- ZrCu$_3$Si$_2$ [No. 12]: r2SCAN reflectivity for light of wavelength 450 nm 49 %, reflectivity for light of wavelength 550 nm 50 %, reflectivity for light of wavelength 633 nm 49 %, reflectivity for light of wavelength 650 nm 49 %
- BeHCl [No. 36]: r²SCAN+rVV10 E$_{hull}$ 0.0 meV/atom, energy of cohesion 3.41 eV atom⁻¹, crystal density 1.78 g/cm3
- delafossite AgTaN$_2$: HSE06 (remark: without LO-TO splitting) highest optical phonon frequency at Γ 758 cm-1
- Cu$_2$IrZn [No. 123]: HSE06 electronic density of states near the Fermi level (within about 0.2 eV) 0.380 states/eV per atom, mean carrier speed at the Fermi energy 5.964 10⁵ m/s
- Ti$_3$Te [No. 223]: r²SCAN+rVV10 V/N 17.3 Å³/atom
- InTeS$_2$ [No. 166]: r²SCAN+rVV10 In-5s N(E$_F$) per eV per In atom 0.018, In-5p N(E$_F$) per eV per In atom 0.026, Te-5s N(E$_F$) per eV per Te atom 0.003, Te-5p N(E$_F$) per eV per Te atom 1.13, S-3p N(E$_F$) per eV per S atom 0.060
- ZrCuGe2 [P4/nmm], Si substituting for Ge (4-fold site), 1 in 16: SevenNet-l3i5 (machine-learned potential) substitution energy E$_{sub}$ -0.01 eV
- YB$_4$ (111) [No. 127]: r2SCAN E$_{vac}$ − E$_F$ 3.14 eV; vs experimental value: YB4 (phase not stated): work function 3.45 eV (1890 K, effective work function, approximate, thermionic emission)
- Ga2AtBr [C2/m]: r²SCAN+rVV10 shifted to the HSE06 gap refractive index n along [010] at λ = 589 nm 2.23, n (λ = 589 nm, E at 10° to c) 2.53, refractive index at 589 nm for light polarized almost perpendicular to the bc plane 2.59
- ScPd$_2$In$_4$ (100) [No. 123], outermost layer half a layer of PdIn$_2$, subsurface ScPdIn$_2$: r2SCAN azimuthally averaged tensile surface stress 1.0 N/m
- ordered Ga$_{0.75}$Al$_{0.25}$N [No. 8], V$_\text{N}$ migration, ion charge: -3, path: the easiest: HSE06 on a learned potential's paths diffusion energy barrier 2.72 eV
- MgSiB$_4$ [No. 191]: WC electronic density of states near the Fermi level (within about 0.4 eV) 0.158 states/eV per atom
- NbNiCu [No. 71]: r2SCAN interband ε$_2$ at 0.5 eV 49, interband ε$_2$ at 0.75 eV 31, interband ε$_2$ at 1 eV 26, interband ε$_2$ at 1.25 eV 29, interband ε$_2$ at 1.5 eV 36, interband ε$_2$ at 2 eV 24
- BaTiO$_3$ [No. 38], n-type conduction: HSE06 + spin-orbit coupling peak τ-scaled power factor σS²/τ at 300 K under the constraint abs(S) ≥ 100 μV K⁻¹ 11 ×10¹⁰ W/(m K² s)
- antiperovskite Ca$_3$BiN, mobile holes (h⁺): HSE06 + spin-orbit coupling maximum power factor per unit relaxation time (PF/τ) at 300 K 3.0 ×10¹⁰ W/(m K² s), maximum power factor per unit relaxation time (PF/τ) at 600 K 8.1 ×10¹⁰ W/(m K² s), maximum power factor per unit relaxation time (PF/τ) at 900 K 14 ×10¹⁰ W/(m K² s)
- CoPt$_7$ [No. 225]: r²SCAN + spin-orbit coupling orbital magnetic moment of cobalt with spins along the a axis 0.044 Bohr magnetons
- fct FePt (100): r2SCAN E$_{vac}$ − E$_F$ 4.51 eV
- BaYCuSe3 [Cmcm]: HSE06 calculated E$_g$ (direct) 2.10 eV, calculated band gap with SOC 1.71 eV
- Ba$_2$FeNbO$_6$ [No. 194]: r²SCAN+U hole effective mass in the ab plane 6.6 m0, m$_h$* along c 35 m0
- NbW$_8$ [No. 139], +3% (001) biaxial strain, out-of-plane dimension fixed: OFR2 calculated energy band gap 0.00 eV
- TaMoGe2Si2 [Amm2]: LDA formation energy per atom -0.35 eV atom⁻¹
- Cu$_2$SnSeS$_2$ [No. 36]: r2SCAN crystal density 5.12 g/cm3, ΔE vs. competing phases 31 meV/atom, energy of cohesion 3.63 eV atom⁻¹
- FeIr$_5$In$_4$ [No. 123]: r2SCAN average Bader volume of Fe 9.4 Å^3, average Bader volume of Ir 19.4 Å^3, average Bader volume of In 13.8 Å^3
- Rb$_2$Sn$_2$O$_3$ [No. 166]: r²SCAN + spin-orbit coupling spin splitting of the valence band 0.00 meV, valence-band spin-splitting coefficient α 0.00 eV Å, conduction-electron spin splitting 0.00 meV, CB spin-splitting coefficient α 0.00 eV Å